First-principles data

[r2SCAN with spin-orbit coupling] Bi2BrCl (Cm), element: Bi: field gradient Vzz at Bi = -152.73 10²¹ V/m², asymmetry η of the gradient at Bi = 0.00, quadrupole coupling of ²⁰⁹Bi = 1558.4 MHz, frequency of ²⁰⁹Bi's highest NQR line = 259.7 MHz
[r2SCAN+D4 with spin-orbit coupling] BiSbBr2 (C2/m, monoclinic), element: Bi: field gradient Vzz at Bi = -129.11 10²¹ V/m², asymmetry η of the gradient at Bi = 0.00, quadrupole coupling of ²⁰⁹Bi = 1317.4 MHz, frequency of ²⁰⁹Bi's highest NQR line = 219.6 MHz
[r2SCAN+rVV10] Ba2BiSb2 (Immm): field gradient Vzz at Bi = -126.97 10²¹ V/m², asymmetry η of the gradient at Bi = 0.30, frequency of ²⁰⁹Bi's highest NQR line = 214.4 MHz